crystal & space group & system & functional & remark & result & measured \\
\hline
orthorhombic FeNbO$_{4}$ & P2$_{1}$2$_{1}$2, No. 18 & - & r2SCAN+U & without LO-TO splitting & ω$_{max}$(Γ) 821 1/cm & FeNbO4 (monoclinic, P2/c): highest zone-centre phonon = 818 cm⁻¹ (Ag, highest Raman-active mode, Raman spectroscopy) \\
rhombohedral RhGeTe$_{3}$ & R$\bar{3}$, No. 148 & calculated at 600 K & r2SCAN+rVV10 & - & phonon thermal conductivity 5.5 W/m-K; isotopically pure κ$_{ph}$ 5.6 W/m-K; phonon thermal conductivity κ$_{ph}$ in grains of size 100 nm 2.9 W/m-K; lattice heat diffusivity 3.6 mm²/s; volumetric heat capacity at constant volume 1.53 MJ/(m³ K); heat-capacity-weighted anharmonic phonon linewidth as a percentage of frequency 2.2 & - \\
YSc2Au & Immm & - & r2SCAN & - & N(E$_{F}$) 0.83 per eV per atom & - \\
orthorhombic KBeTiS$_{3}$ & Cmcm, No. 63 & - & r2SCAN & - & transport spin polarization P$_{t}$ 100 % & - \\
hexagonal Hf$_{2}$S(0001)/corundum-type Mg$_{4}$Nb$_{2}$O$_{9}$(0001) stack & - & - & r2SCAN+rVV10 with HSE06 band edges & this method failed a lab check: a barrier's change between two metals on one substrate & electron injection barrier 0.81 eV; hole injection barrier 4.43 eV & - \\
monoclinic Cu$_{2}$CaSnSe$_{3}$S & Cm, No. 8 & - & r2SCAN & - & E$_{form}$ -0.8 eV atom⁻¹ & - \\
rhombohedral MnSn$_{3}$O$_{8}$ & R$\bar{3}$m, No. 166 & - & rev-vdW-DF2 & - & E$_{form}$ -1.6 eV atom⁻¹ & - \\
kagome-staircase Ni$_{3}$V$_{2}$O$_{8}$ & - & niobium replacing vanadium (Nb$_{V}$), 1-in-4 replacement & r2SCAN+rVV10 & - & net μ$_{spin}$ per cell 12 μ_B; maximum atom-resolved spin moment 1.646 μ_B & - \\
monoclinic AgMnO$_{4}$ & P2$_{1}$/c, No. 14 & silver self-interstitial (Ag$_{i}$) & r2SCAN with HSE06 band edges & - & number of unpaired electrons in the +1 charge state 0.00; number of unpaired electrons in the 0 charge state 1 & - \\
anti-CdCl2-type Cs$_{2}$O & - & fluorine replacing oxygen (F$_{O}$) & HSE06 & - & donor level (0/+1) above E$_{v}$ 2.21 eV; donor level (0/+1) below E$_{c}$ 0.05 eV & - \\
tetragonal Ag$_{2}$BeSiS$_{4}$ & I$\bar{4}$, No. 82 & sulfur-on-silicon antisite (S$_{Si}$) & r2SCAN with HSE06 band edges & - & double donor level (+1/+2) above E$_{v}$ 0.24 eV; double donor level (+1/+2) below E$_{c}$ 3.14 eV; donor level (0/+1) above E$_{v}$ 0.96 eV; donor level (0/+1) below E$_{c}$ 2.42 eV; acceptor level (-1/0) above E$_{v}$ 1.53 eV; acceptor level (-1/0) below E$_{c}$ 1.85 eV & - \\
tetragonal Co$_{3}$CuGa$_{4}$ & P4/mmm, No. 123 & - & r2SCAN & - & net spin moment 0.0 μB/atom & - \\
Sr2AuGaN & P21/m & - & r2SCAN & - & DOS at the Fermi level (SOC included) 0.60 per eV per atom & - \\
cubic BaInBi$_{4}$ & F$\bar{4}$3m, No. 216 & - & r2SCAN+rVV10 & - & Bi–Bi nearest-neighbor distance 3.28 angstrom; nearest-neighbour In–Bi distance 3.89 angstrom; nearest-neighbour Ba–Bi distance 3.90 angstrom & - \\
tetragonal TaIn$_{3}$ & I4/mmm, No. 139 & - & optB88-vdW & - & lowest optical phonon frequency at Γ (imaginary shown as negative) 66.70 1/cm & - \\
hexagonal CaPd$_{2}$Pt$_{3}$ & P6/mmm, No. 191 & - & r2SCAN & - & electric field gradient V$_{zz}$ at Ca 2.31 ×10²¹ V/m²; asymmetry parameter η of the Ca EFG tensor 0.00; magnitude of e²qQ/h at the Ca site 2.28 MHz; frequency of the uppermost Ca NQR line 0.488 MHz; asymmetry parameter η of the Pd EFG tensor 0.00 & - \\